DFT results

According to r2SCAN, Cr3MnGa2 (No. 99) has a magnetic moment of 0.52 μB/formula unit.
According to r²SCAN+rVV10, NaAuSb (No. 186) has a magnetic moment of 0.00 μB per formula unit.
At the HSE06 level, Ba2CuUO6 (I4/m) (remark: the magnetic order is undecided) shows a net magnetic moment of 0.00 μB/formula unit.
At the r²SCAN+rVV10 level, luzonite Ga3AlAs4 (No. 215) shows a magnetic moment of 0.00 μB per formula unit.
According to HSE06, Ba2ErSbO6 (Fm-3m) (remark: 4f moments left out) has a total spin moment per formula unit of 0.00 μB.
According to r2SCAN, TmMnGe (No. 62) (remark: 4f moments left out) has a total magnetic moment per formula unit of 0.00 μB.
According to r2SCAN, Re16CuB24 (P-3m1) has a magnetic moment of 0.00 μB per formula unit.
According to r2SCAN, HfCu2 (No. 139) has a total spin moment per formula unit of 0.00 μB.
At the r²SCAN+rVV10 level, Hf3Ge (No. 86) shows a total magnetic moment of 0.00 μB/formula unit.
At the r2SCAN level, YZr2N2 (No. 71) shows a net magnetic moment of 0.00 μB per formula unit.
According to r2SCAN, TbInS3 (No. 63) (remark: 4f moments left out) has a net moment of 0.00 μB per formula unit.
At the r2SCAN level, GdPd6In (No. 225) shows a magnetic moment of 7.10 μB per formula unit.
According to r2SCAN, Cd5Be2O7 (No. 9) has a net moment of 0.00 μB/formula unit.
At the r2SCAN level, Cs2KBiF6 (No. 148) shows a net magnetic moment per formula unit of 0.00 μB.
At the r²SCAN+rVV10 level, FeCoO4 (No. 10) (remark: another spin order may be lower) shows a magnetic moment of 3.0 μB/formula unit.
According to r²SCAN+rVV10, Zn(ClO4)2 (No. 148) has a net magnetic moment per formula unit of 0.00 μB.